According to HLE17, AgAlGeO4 in I-4 (+1.2% biaxial strain in the (001) plane) has a CBM effective mass of 0.59 mₑ. According to r²SCAN+rVV10 shifted to the HSE06 gap, CuGd2RbSe4 in Cmcm has an index of refraction along a at a wavelength of 589 nm of 2.79, a refractive index along the b axis at 589 nm of 2.66 and a refractive index n in the crystallographic c direction at λ = 589 nm of 2.86. At the HSE06 level, Y2S2Te in Immm shows a calculated E_gap of 2.64 eV. At the r²SCAN with HSE06 band edges level, interstitial sulfur in ordered Mg0.5Zn0.5S in Pmc21 (optimal growth conditions for forming the defect) shows an E_form (EF at midgap) of 1.24 eV. At the LDA level, ordered Ga0.5Al0.5Bi in I-42d shows a magnetic moment of 0.00 μB per atom. At the r²SCAN+rVV10 level, NpCu2Cs2Se4 in C2/m shows a mean atoms-in-molecules (AIM) basin volume for Cs of 35.6 Å^3, a mean atoms-in-molecules (AIM) basin volume for Cu of 14.4 Å^3, a mean atoms-in-molecules (AIM) basin volume for Np of 20.1 Å^3 and a mean atoms-in-molecules (AIM) basin volume for Se of 31.5 Å^3. At the r2SCAN level, IrRuV2 in Immm shows a mean atoms-in-molecules (AIM) basin volume for V of 9.1 Å^3, a mean atoms-in-molecules (AIM) basin volume for Ru of 16.7 Å^3 and a mean atoms-in-molecules (AIM) basin volume for Ir of 19.3 Å^3. At the r²SCAN+U level, V7Ba8O22 in C2/m shows a √⟨u_a²⟩ of Ba at 298 K of 0.094 Å, a root mean square displacement (RMSD) of Ba along the crystallographic b axis at 298 K of 0.101 Å, an rms thermal displacement of Ba atoms parallel to c at 298 K of 0.083 Å, a √⟨u_a²⟩ of V at 298 K of 0.072 Å, a root mean square displacement (RMSD) of V along the crystallographic b axis at 298 K of 0.073 Å and an rms thermal displacement of V atoms parallel to c at 298 K of 0.069 Å. At the r2SCAN level, Np2PtRbS4 in Cmcm shows an E_form of -1.67 eV per atom. According to r2SCAN, Co2CeP2 in I4/mmm has a color coordinate L* of 79, an a* coordinate in CIELAB color space of -2, a b* (CIELAB color) of 9 and a CIELAB chroma C* of 9. At the optB86b-vdW level, Ba3Sr2Pb2Te4 in R-3m shows a volume per atom of 39.1 Å³/atom. According to r²SCAN+rVV10, RbZnP in P-6m2 has a ∂Eg/∂p of 82.1 meV/GPa, a calculated hydrostatic deformation potential of the gap (dE_g/dlnV) of -3.22 eV, a calculated dE_g^dir/d ln V of -3.54 eV and a bulk modulus B of 39.3 GPa. According to r²SCAN+rVV10, Ag3PdBa2Sb4 in P-4m2 has a wavelength of the dip in reflectivity of 630 nm and a dip reflectance of 32 %. According to r2SCAN, AgK3F6 in P21/c has a theoretical density of 3.23 g/cm3, an energy relative to competing phases of -13 meV atom⁻¹ and a crystal binding energy relative to isolated atoms of 3.41 eV per atom. According to r²SCAN+rVV10, cubic ThTe(100) on top of cubic PbSe(100) (remark: this method failed a lab check: work of separation) has an interface separation energy of 2.43 J m⁻². According to r2SCAN, ScSb2 in Pnma has a calculated band gap including spin-orbit coupling of 0.00 eV.